DFT results

## intermetallic TiCu4Al in F-43m
LDA results
volume of the unit cell: 298.9 Å³
number of formula units Z: 4

## cobalt manganese sulfide CoMn2S3 in C2
r2SCAN+rVV10 results
volume of the unit cell (Z = 4): 476.9 Å³

## KAuI3 in P21/c
r2SCAN+rVV10 results
volume of the unit cell (20 atoms): 771.0 Å³

## CuAu-ordered InGaSb2
LAK results
volume of the unit cell: 136.4 Å³
number of formula units Z: 1
volume per atom: 34.11 Å³